crystal; symmetry; case; theory; remark; result
MgAl2; I4/mmm; -; GGA-PBEsol; -; room-temperature resistivity 4.6 uOhm cm
Si-doped AlGaN (90% Al, [Si] = 10^19 cm⁻³) grown at 715 °C with Δμ(N) = −1.1 eV; -; -; r2SCAN (Freysoldt); the most electrons that any dose of the donor gives; doping limit in cm⁻³ (log10) 15.16
rock-salt YAs; Fm3̄m, no. 225; (001) in-plane biaxial strain of -3%; PET-OMat-S (machine-learned potential); -; "strain energy per atom 29.39 meV atom⁻¹; mean in-plane normal stress in the tension-positive convention -6.829 GPa"
tetragonal CdSiP₂; I4̄2d, no. 122; -; G₀W₀@r2SCAN (with r2SCAN's spin-orbit coupling added); -; "computed lowest direct G₀W₀ quasiparticle gap including SOC 2.15 eV; computed direct QP gap minus fundamental QP gap (G_0W_0, SOC included) 0.00 eV"